First-principles data

Mg2AsCl [P4/mmm]; vdW-DF2; bulk modulus: 40 GPa